## rock-salt quicklime in Fm-3m, -1.6% strain applied along the [110] axis
DFT (r2SCAN) results
total energy per atom referenced to zero strain: 2.229 meV/atom
σ (uniaxial, tension positive): -3.260 GPa

## amorphous Hf2La2O7 on Si3Ge
DFT (r2SCAN) results
remark: a learned potential made the glass; this method failed its lab check
gate insulator density ρ_ins: 7.391 g/cm³
high-frequency dielectric constant of the insulator: 4.081

## W₄NbSc in F-43m, at the lattice parameters of ScZrW₄
DFT (r2SCAN) results
ρ(300 K): 12.7 μΩ·cm

## (103)-oriented Al₂CuPN₄ surface in I-42m
DFT (r2SCAN) results
surface energy: 2.44 J m-2

## Zn₃Ni₇ in C2/m
WC results
density of states N(E) averaged over approximately EF ± 0.4 eV: 1.084 states/eV per atom
spin polarization P close to the Fermi level: -23.53 %
maximum local spin moment: 0.314 μ_B

## Si (100)/VSi₂ interface, with interfacial Mo
r²SCAN with HSE06 band edges results
remark: this method failed its lab check
electron injection barrier: 0.71 eV
hole injection barrier: 0.41 eV

## ZnCdMg₂Te₄ in P-4m2
WC results
bulk modulus B: 40 GPa

## ZnCu₃ in Pmmn
DFT (r2SCAN) results
hyperbolic bandwidth: 0.00 eV
average interband ε₂ between 800 and 2500 nm: 13

## Tl₂Pt₃ in P6₃/mmc
DFT (r2SCAN) results
modulus of rigidity: 48.9 GPa
elastic modulus (E): 130 GPa
ν: 0.33
calculated density: 16.8 g/cm³
bulk modulus: 126 GPa
elastic anisotropy index Aᵁ: 0.69

## MnMg₄Te₅ in I-4
r²SCAN+rVV10 results
electron band mass: 1.70 m_e

## Si₁₋ₓGeₓ (x = 0.25)/Si heterojunction grown on Si(001)
HSE06+SOC results
conduction-band offset (Si minus Si₀.₇₅Ge₀.₂₅): -0.077 eV
valence-band offset (Si₀.₇₅Ge₀.₂₅ minus Si): 0.264 eV
theoretical band gap Eg of Si₀.₇₅Ge₀.₂₅: 0.935 eV
theoretical band gap Eg of Si: 1.123 eV
expt.: the interface of Si with Si0.75Ge0.25: conduction band offset = 0 eV (in size, film, strained, on unstrained Si (y = 0), error 60 meV, in situ x-ray photoemission); the interface of Si0.75Ge0.25 with Si: valence band offset = 0.13 eV (Si0.75Ge0.25's edge is the higher)

## amorphous Zr₀.₅₄Hf₀.₄₆Ox
r²SCAN+rVV10 results
remark: a learned potential made the glass
mass density (ρ): 7.140 g/cm³
elastic modulus (E): 131.815 GPa
mean cation coordination number: 6.385
mean bond distance: 2.118 Å
formation energy per atom (E_form): -3.667 eV per atom

## amorphous Al₀.₆₁B₀.₃₉O₁.₅
r²SCAN+rVV10 results
remark: a learned potential made the glass; this method failed its lab check; its conductivities tend to be low
harmonic (Allen-Feldman) thermal conductivity at 100 K: 0.443 W/m·K
harmonic (Allen-Feldman) thermal conductivity at 150 K: 0.661 W/m·K
harmonic (Allen-Feldman) thermal conductivity at 200 K: 0.824 W/m·K
harmonic (Allen-Feldman) thermal conductivity at 250 K: 0.945 W/m·K
harmonic (Allen-Feldman) thermal conductivity at 400 K: 1.15 W/m·K
harmonic (Allen-Feldman) thermal conductivity at 500 K: 1.23 W/m·K

## GaN, Al migration by the interstitial mechanism, wurtzite, charge +1
RPA+ on HSE06's orbitals results
remark: this method missed its lab check
migration barrier in the (0 0 1) plane: 1.47 eV

## CdCeCsS₃ in Cmcm
r²SCAN+rVV10 results
energy above the ground-state hull: 0.0 meV/atom
cohesive energy (E_coh): 4.30 eV per atom
calculated density: 4.45 g/cm³

## NpCdBi₂O₈ in Cmmm
DFT (r2SCAN) results
number of electrons in occupied 6d states per Np atom: 1.6
EF-referenced center of mass of the occupied Np 6d partial DOS: -4.39 eV
number of electrons in occupied 5f states per Np atom: 3.6
EF-referenced center of mass of the occupied Np 5f partial DOS: -2.23 eV
number of electrons in occupied 2p states per O atom: 4.8
EF-referenced center of mass of the occupied O 2p partial DOS: -3.29 eV

## AgAlSiSe4 in I-4
r²SCAN+rVV10 results
√⟨u_c²⟩ of Ag at 298 K: 0.155 Å
rms vibrational amplitude of silver in a direction perpendicular to c at 298 K: 0.148 Å
√⟨u_c²⟩ of Al at 298 K: 0.104 Å
rms vibrational amplitude of aluminum in a direction perpendicular to c at 298 K: 0.111 Å
√⟨u_c²⟩ of Si at 298 K: 0.098 Å
rms vibrational amplitude of silicon in a direction perpendicular to c at 298 K: 0.096 Å

## Ni₂Y₆N in P2₁/c
DFT (r2SCAN) results
magnitude of the N quadrupole coupling constant: 0.317 MHz
highest pure quadrupole resonance frequency of nitrogen: 0.259 MHz

## CaSc2Te4 in P2/m
r²SCAN+rVV10 results
bulk-to-shear modulus ratio: 1.53
speed of longitudinal sound waves: 3.92 km s⁻¹
vt: 2.31 km s⁻¹
mean sound velocity vm: 2.56 km s⁻¹
Debye temperature: 243 K
κph,min: 0.48 W/m·K

## HfMnO₄ in P2/c
hybrid DFT (HSE06) results
theoretical smallest valence-to-conduction band separation at the same k-point: 3.40 eV
theoretical band gap in the presence of spin-orbit coupling: 3.17 eV

## RbLiBeTe2 in I-4m2
r²SCAN+SOC results
valence-band split-off energy: 0.84 eV
spin splitting ΔEVB: 0.00 meV
spin splitting ΔCB: 0.00 meV

## Ruddlesden-Popper barium orthostannate, +2% strain applied along the [110] axis
DFT (r2SCAN) results
static εr: 18.3

## PtHfSi in F-43m, +2% strain applied along the [001] axis
DFT (r2SCAN) results
calculated density: 11.90 g/cm³
⟨dNN⟩: 2.631 Å
minimum first-shell distance around Si: 2.631 Å
longest Si bond length in the first coordination shell: 2.631 Å
mean transverse strain ε_trans: -0.702 %

## palladium(II) oxychloride (Pd₂OCl₂) in I4₁/amd
DFT (r2SCAN) results
number of electrons in occupied 4d states per Pd atom: 8.7
centroid of the occupied Pd 4d PDOS (E_VBM = 0): -1.94 eV
number of electrons in occupied 2p states per O atom: 4.8
centroid of the occupied O 2p PDOS (E_VBM = 0): -5.26 eV
number of electrons in occupied 3p states per Cl atom: 5.3
centroid of the occupied Cl 3p PDOS (E_VBM = 0): -3.20 eV